First-principles data

Formula	Theory	Remark	Result
La(0001) (P6₃/mmc) on a MoSi₂(001) (I4/mmm) substrate	r2SCAN+rVV10	-	work of separation W_sep 3.35 J/m²; shortest nearest-neighbor distance across the interface 2.92 Å; Φ(La) − Φ(MoSi₂) -1.21 eV
Ir(001)/TiN(001) stack	r2SCAN+rVV10	-	work of separation W_sep 3.49 J/m²; work of adhesion (limited to the metal's work of cohesion) 3.49 J/m²; contact angle (CA) 90.9 °; equilibrium interfacial distance d_0 2.12 Å
CuAu(101) on Ta-ended TaN(10−12) (tungsten carbide structure)	r2SCAN+rVV10	-	work of separation W_sep 3.53 J/m²; work of adhesion (limited to the metal's work of cohesion) 2.81 J/m²; contact angle (CA) 0 °; equilibrium interfacial distance d_0 1.85 Å
LiTl(110) (Pm3̄m) on an AlN(112̄0) (P6₃mc) substrate	r2SCAN+rVV10	this method failed a lab check: work of separation	work of separation W_sep 1.08 J/m²
LaOF(100) (P4/nmm) on an YSF(101̄0) (P6₃/mmc) substrate, lattice match 3	r2SCAN+rVV10	-	work of separation W_sep 0.637 J/m²; shortest nearest-neighbor distance across the interface 2.19 Å; dipole potential step across the interface -1.12 eV
Al(110) (Fm3̄m) on a Cu₃Al(021) (Pmmn) substrate, lattice match 4	r2SCAN+rVV10	-	work of separation W_sep 2.33 J/m²; shortest nearest-neighbor distance across the interface 2.34 Å; Φ(Al) − Φ(Cu₃Al) -0.736 eV
Cu₃Al(001) (Pmmn) on a Cu(111) (Fm3̄m) substrate, lattice match 2	r2SCAN+rVV10	-	work of separation W_sep 3.34 J/m²; shortest nearest-neighbor distance across the interface 2.43 Å; Φ(Cu₃Al) − Φ(Cu) -0.138 eV
AlAsO₄(0001) (P3₁21) on a Si₂N₂O(010) (Cmc2₁) substrate	r2SCAN+rVV10	-	work of separation W_sep 2.68 J/m²; shortest nearest-neighbor distance across the interface 1.67 Å; dipole potential step across the interface 0.13 eV
Ag₂SeO₄(011) (Fddd) on an InP(110) (F4̄3m) substrate	r2SCAN+rVV10	-	work of separation W_sep 1.14 J/m²; shortest nearest-neighbor distance across the interface 2.18 Å; dipole potential step across the interface 0.00 eV
LaBi(100) (Fm3̄m) on a Ba₂ZnN₂(001) (I4/mmm) substrate	r2SCAN+rVV10	this method failed a lab check: work of separation	work of separation W_sep 0.738 J/m²
Ti₂AlC(0001) (P6₃/mmc) on a TlCl(110) (Pm3̄m) substrate	r2SCAN+rVV10	this method failed a lab check: work of separation	work of separation W_sep 2.08 J/m²
MoSe₂(0001) (P6₃/mmc) on a BaSiF₆(112̄0) (R3̄m) substrate	r2SCAN+rVV10	-	work of separation W_sep 0.27 J/m²; shortest nearest-neighbor distance across the interface 3.02 Å; dipole potential step across the interface 0.01 eV
Ca₂Pt₃O₈(0001) (R3̄m) on a ZnO(101̄0) (P6₃mc) substrate	r2SCAN+rVV10	-	work of separation W_sep 1.44 J/m²; shortest nearest-neighbor distance across the interface 2.17 Å; dipole potential step across the interface -2.52 eV
Pt(111) (Fm3̄m) on a RbNdO₂(101̄4) (R3̄m) substrate, lattice match 3	r2SCAN+rVV10	this method failed a lab check: work of separation	work of separation W_sep 1.01 J/m²
ZnO(101̄0) (P6₃mc) on a Zn₂PN₃(100) (Cmc2₁) substrate	r2SCAN+rVV10	-	work of separation W_sep 1.34 J/m²; shortest nearest-neighbor distance across the interface 1.99 Å; dipole potential step across the interface 0.206 eV
Hf(101̄0) (P6₃/mmc) on a HfC(100) (Fm3̄m) substrate	r2SCAN+rVV10	-	work of separation W_sep 3.45 J/m²; shortest nearest-neighbor distance across the interface 2.25 Å; Φ(Hf) − Φ(HfC) -0.171 eV